Calculated properties

| formula | symmetry | method | result |
|---|---|---|---|
| antimony trioxide | Cmcm, orthorhombic | r2SCAN | unit cell volume (20 atoms) 407.8 Å³ |
| TaRuGe | F-43m, cubic | r2SCAN | unit cell volume 211.4 Å³; number of formula units Z 4 |
| RbPSe6 | Pca21 | r2SCAN+D4 | unit-cell volume 955.8 Å³; number of atoms in the cell 32; volume per atom 29.87 Å³ |
| Ru$_7$Co | P4/mmm, tetragonal | PBEsol | cell volume 103.9 Å³; number of formula units Z 1 |
| ZnInGaSe$_2$STe | P1, triclinic | optB88-vdW | unit cell volume 190.5 Å³; number of formula units Z 1 |
| defect chalcopyrite CdGa2S4 | I-4 | HSE06 | unit cell volume 323.4 Å³; number of atoms in the cell 14 |
| Zn2SiO4 | I-42m | PBEsol | unit cell volume 172.6 Å³; number of formula units Z 2 |
| CrSi | P213 | vdW-DF3-opt2 | unit cell volume 95.68 Å³; number of formula units Z 4 |